crystal  space group  method  result
MgCdS2  Pmmn  HSE06  unit cell volume 151.9 Å³; number of atoms in the cell 8
Ga2TeSe  R3m  PBE+D3(BJ)  unit cell volume (hexagonal axes) 324.2 Å³; number of atoms in the cell 12
Al5 Cu1 Pt2  Pm  PBEsol  unit cell volume 116.9 Å³; number of atoms in the cell 8
LaCuSn2  P4/nmm  r2SCAN  unit cell volume (Z = 2) 203.4 Å³
Au1 I2 Li4 N1  Immm  HSE06  unit cell volume 339.6 Å³; number of atoms in the cell 16; volume per atom 21.22 Å³
VSe2  R3m  PBE+D3(BJ)  unit cell volume (hexagonal axes, Z = 3) 171.0 Å³
6H-zinc sulphide  -  Stillinger-Weber (force field)  unit cell volume 236.9 Å³; number of atoms in the cell 12
Hg2 S1 Te3 Zn2  R3m  Stillinger-Weber (force field)  unit cell volume (hexagonal axes, 24 atoms) 688.0 Å³
Ir1 Mg6 Pd2  P-3m1  r2SCAN  unit cell volume (9 atoms) 154.1 Å³
Hg2 Se1 Te1  P-4m2  r2SCAN  unit cell volume 259.6 Å³; number of formula units Z 2
As1 Nb1 Ru1  F-43m  MS2  unit cell volume (12 atoms) 206.0 Å³
Fe1 V2 W1  Fm-3m  HSE06  unit cell volume 206.5 Å³; number of formula units Z 4
Nb1 V4  R-3m  r2SCAN  unit cell volume (hexagonal axes) 214.0 Å³; number of atoms in the cell 15
hcp platinum  -  PBE  unit cell volume (2 atoms) 31.60 Å³
zinc-blende SiGe  F-43m  TPSS  unit cell volume 174.8 Å³; number of formula units Z 4; volume per atom 21.85 Å³
Al1 Fe2 Lu3 Si2  Cmcm  r2SCAN  unit cell volume (32 atoms) 583.0 Å³
Cd1 Hg1 S1 Te1  R3m  Stillinger-Weber (force field)  unit cell volume (hexagonal axes) 349.4 Å³; number of atoms in the cell 12; volume per atom 29.12 Å³
Ag2 Co1 Cu2  I4/mmm  PET-OMat-S (machine-learned potential)  unit cell volume (Z = 2) 140.3 Å³
Y2Au3Al5  Cmc21  r2SCAN  unit cell volume 756.8 Å³; number of formula units Z 4
Mo4 Ta1  Fmmm  EAM (force field)  unit cell volume (20 atoms) 320.3 Å³
La1 Rb2 Te4 Y1  P2/m  r2SCAN  unit cell volume 316.3 Å³; number of formula units Z 1; volume per atom 39.53 Å³
double perovskite lanthanum cobalt manganite  P21/c  r2SCAN  unit cell volume (Z = 2) 234.4 Å³
La3Ni2S6  I4/mmm  HSEsol  unit cell volume 468.3 Å³; number of atoms in the cell 22; volume per atom 21.29 Å³
CZTS (Cu2ZnSnS4)  I-4  r2SCAN  unit cell volume 317.1 Å³; number of atoms in the cell 16; volume per atom 19.82 Å³